DFT results

LDA predicts that C4H6 in C2/m has a cell volume (Z = 2) of 152.6 Å³. r2SCAN gives NbAgRb2Se4 in Fddd a cell volume (64 atoms) of 2115 Å³. r2SCAN predicts that Ag4Mg6Ba in P-6m2 has a cell volume (Z = 1) of 250.6 Å³. r2SCAN gives Ga4CoFe4 in I4/mmm a cell volume (Z = 2) of 232.4 Å³. r2SCAN predicts that Lu3B2N4 in Immm has a cell volume (18 atoms) of 200.3 Å³. GFN1-xTB (tight binding) gives Si6GeC5 in C2 (remark: doubtful: it relaxed to a cell whose proportions differ from the given one's by over 8%) a cell volume (24 atoms) of 313.9 Å³ and a volume per atom of 13.08 Å³. r²SCAN+rVV10 gives C16H2Br2F10N4 in P-1 a cell volume (Z = 1) of 403.2 Å³ and a volume per atom of 11.86 Å³. PET-OMat-S (machine-learned potential) gives CdPb2S3 in P-3m1 a cell volume of 149.1 Å³ and a number of formula units Z of 1. LDA gives YScAlN3 in Imm2 a cell volume (12 atoms) of 134.5 Å³. r2SCAN gives GaPtIrNpSi in Cmme a cell volume of 358.0 Å³ and a number of formula units Z of 4. PBE gives CdPbSSe in P3m1 a cell volume (4 atoms) of 102.3 Å³. SCAN+rVV10 predicts that Ba2BiSbO6 in R-3 has a cell volume (hexagonal axes) of 467.1 Å³ and a number of formula units Z of 3. HSE06 gives Be3H4ClF in P1 a cell volume (Z = 1) of 106.8 Å³. r2SCAN gives CuRuMo3Nb3 in Pmm2 a cell volume of 126.7 Å³ and a number of formula units Z of 1. r2SCAN predicts that CdHgSeTe in P3m1 has a cell volume (4 atoms) of 128.7 Å³. HSEsol predicts that chalcopyrite cadmium germanium arsenide has a cell volume of 392.5 Å³, a number of atoms in the cell of 16 and a volume per atom of 24.53 Å³. HSE06 gives YInO2 in P6_3/mmc a cell volume of 133.1 Å³, a number of atoms in the cell of 8 and a volume per atom of 16.63 Å³. PBE gives KAgLi2Ta2Nb2O12 in R3 a cell volume (hexagonal axes) of 744.8 Å³, a number of formula units Z of 3 and a volume per atom of 12.41 Å³. r2SCAN gives Sc4ZnCd3Sn4 in Imm2 (remark: doubtful: it relaxed to a cell whose proportions differ from the given one's by over 8%) a cell volume of 531.4 Å³ and a number of atoms in the cell of 24. PBE+U predicts that sodium chromium pyrophosphate (NaCrP2O7) in P2_1 has a cell volume (22 atoms) of 271.5 Å³. r2SCAN gives Cr2Ti5HfN8 in I4/mmm (remark: not the ground state) a cell volume of 311.3 Å³, a number of atoms in the cell of 32 and a volume per atom of 9.727 Å³. r²SCANh predicts that tetragonal Heusler SnFeRh2 has a cell volume (Z = 2) of 118.8 Å³ and a volume per atom of 14.85 Å³. SevenNet-l3i5 (machine-learned potential) gives rhodochrosite (manganese carbonate) in R-3c a cell volume (hexagonal axes) of 323.2 Å³ and a number of atoms in the cell of 30. MACE-MPA-0 (machine-learned potential) gives OsSr2O2S2 in Imm2 a cell volume (14 atoms) of 266.8 Å³.